r2SCAN+rVV10 run on Y₂Pt₂Te₅ [#33], treated as non-magnetic finished: crystal density = 7.96 g/cc, cohesive energy of the solid = 4.66 eV per atom
r2SCAN+rVV10 with HSE06 band edges run on RbCl(100) (Fm-3m)/Si(111) (Fd-3m) heterostructure finished: valence band discontinuity ΔEv (positive if higher in the film) = -3.54 eV, conduction band discontinuity ΔEc (positive if higher in the film) = 1.64 eV
PBEsol run on Mn₂Rh₃Sb [#164] finished: ΔHf = -0.24 eV per atom
r2SCAN+U run on Mn₂(AsO₄)(OH) [#58] finished: splitting between the top valence band and the next same-spin band = 0.00 eV
r2SCAN+rVV10 run on Ba6Ge2NF [Fm-3m] finished: nearest-neighbour Ba–N distance = 2.63 Å, nearest-neighbour Ba–F distance = 2.77 Å, nearest-neighbour Ba–Ge distance = 3.82 Å
LDA run on (010) zirconia surface [#12], 7.4 Å thick finished: surface electron affinity χ = 3.14 eV; vs experiment: ZrO2 (phase not stated): surface electron affinity 2.5 eV
GW (G₀W₀@r2SCAN) run on SrC₂O₄·H₂O [#2] finished: calculated E_gap = 7.49 eV
r2SCAN shifted to the HSE06 gap run on KAu₂F₇ [#15] finished: n at 589 nm along the indicatrix axis 7° from the crystallographic c axis = 1.52, refractive index for 589 nm light polarised parallel to the b-axis = 1.68, refractive index at 589 nm nearly normal to the bc plane = 1.75